DFT results

Task: estimate the r²SCAN+rVV10 result for SrHF (No. 216).
Answer: magnetic moment 0.00 μB per atom

Task: estimate the r²SCAN+U result for La3FeO5 (No. 6).
Answer: magnetic moment 0.00 μB per atom

Task: estimate the r²SCAN+rVV10 result for LuO(OH) (No. 11).
Answer: magnetic moment 0.00 μB per atom

Q: What does r2SCAN meta-GGA give for ZnAl2Te4 (Pc)?
A: The magnetic moment is 0.00 μB per atom.

Q: What does r2SCAN meta-GGA give for Cs2NaAsF6 (No. 225)?
A: The magnetic moment is 0.00 μB per atom.

Task: estimate the r2SCAN meta-GGA result for Ca8CoCu7Sn8 (No. 156) (remark: the magnetic order is undecided).
Answer: magnetic moment 0.00 μB per atom

Q: What does r²SCAN+rVV10 give for InSb2Se4Cl (No. 12)?
A: The magnetic moment is 0.00 μB per atom.

Task: estimate the r²SCAN+rVV10 result for SiOS (No. 36).
Answer: magnetic moment 0.00 μB per atom